r2SCAN gives InS (Pnnm) a ρ_calc of 4.88 g/cm3, a formation energy ΔEcp relative to the most competing phases of -37 meV/atom and a cohesive energy per atom of 3.37 eV atom⁻¹. In the lab, InS (Pnnm) shows a density of 5.2 g/cm³ (orthorhombic, 298 K).
r2SCAN+U predicts that Ni₂BaO₃ (I4₁/amd, no. 141) has a ρ_calc of 6.25 g/cm3 and a formation energy ΔEcp relative to the most competing phases of 148 meV/atom.
r2SCAN gives ScGa6AlN8 (P-42m) a ρ_calc of 5.385 g/cm3, a mean distance to the closest neighbouring atom of 1.942 Å, an a-axis lattice constant of 4.526 Å, a c lattice constant of 9.066 Å and an avg. NN distance at the Sc site (4 neighbors) of 2.063 Å.
r2SCAN gives SnAuO₃ (Cmmm, no. 65) a ρ_calc of 9.18 g/cm3, a formation energy ΔEcp relative to the most competing phases of 121 meV/atom, a cohesive energy per atom of 4.09 eV atom⁻¹ and a D(EF) of 0.25 per eV per atom.
rev-vdW-DF2 gives CaMo₂SiO₁₂P₂ (C2/c, no. 15) a ρ_calc of 3.48 g/cm3, a formation energy ΔEcp relative to the most competing phases of 128 meV/atom and a D(EF) of 0.30 per eV per atom.
r2SCAN+rVV10 predicts that amorphous Ge26Se65Te9 (remark: a learned potential made the glass) has a volumetric mass density of 4.294 g/cm3, an elastic modulus of 13.000 GPa, a mean number of nearest neighbours of 2.537, an average distance between bonded atoms of 2.407 Å and a ΔEf of -0.142 eV atom⁻¹.
r2SCAN predicts that WVCsO₆ (Imma, no. 74) has a ρ_calc of 6.00 g/cm3, a formation energy ΔEcp relative to the most competing phases of 40 meV/atom and a cohesive energy per atom of 5.79 eV atom⁻¹.
r2SCAN+rVV10 predicts that CdSHBr (Pmn2₁, no. 31) has a ρ_calc of 4.49 g/cm3, a formation energy ΔEcp relative to the most competing phases of -15 meV/atom and a cohesive energy per atom of 2.73 eV atom⁻¹.
r2SCAN predicts that ordered RhAl₀.₅In₀.₅ (R3̄m, no. 166) (2 + 2 superlattice) has a ρ_calc of 9.646 g/cm3, a mean distance to the closest neighbouring atom of 2.598 Å, an a-axis lattice constant of 4.372 Å, a c lattice constant of 21.69 Å, a mean interatomic distance between indium and its 8 nearest neighbouring atoms of 2.730 Å and a mean interatomic distance between aluminum and its 8 nearest neighbouring atoms of 2.650 Å.
r2SCAN gives Ga₅NP₄ (Imm2, no. 44) a ρ_calc of 4.438 g/cm3, a mean distance to the closest neighbouring atom of 2.203 Å, an a-axis lattice constant of 3.727 Å, a cell length b of 18.71 Å, a c lattice constant of 5.221 Å and an average distance from the Ga site to its first coordination shell of 2.238 Å.
r2SCAN+rVV10 predicts that amorphous 45.9SiO₂-36.5ZrO₂-17.6Ta₂O₅ (mol%) (remark: a learned potential made the glass) has a volumetric mass density of 4.853 g/cm3, an elastic modulus of 82.8 GPa, a cation coordination number (mean) of 5.09, an average distance between bonded atoms of 1.908 Å and a ΔEf of -3.16 eV atom⁻¹.
r2SCAN+rVV10 gives amorphous 79.5SiO₂-20.5Na₂O (mol%) (remark: a learned potential made the glass) a density d of 2.35 g/cm3.
HSE06 predicts that SnCd₇Cu₁₆Si₈S₃₂ (Cm, no. 8) has a ρ_calc of 4.19 g/cm3 and a formation energy ΔEcp relative to the most competing phases of 9 meV/atom.
r2SCAN+rVV10 gives Ba3Pd6Sb2As (P-3m1) a ρ_calc of 7.37 g/cm3.
PBEsol gives GaYH₄F₂ (I4/mmm, no. 139) a ρ_calc of 2.758 g/cm3, a mean distance to the closest neighbouring atom of 1.827 Å, an a-axis lattice constant of 5.391 Å, a c lattice constant of 8.314 Å and an avg. NN distance at the Y site (6 neighbors) of 2.120 Å.
r2SCAN gives Ir₄Pb₃O₁₄ (R3̄m, no. 166) a ρ_calc of 10.28 g/cm3, a formation energy ΔEcp relative to the most competing phases of 8 meV/atom, a cohesive energy per atom of 4.65 eV atom⁻¹ and a D(EF) of 0.34 per eV per atom.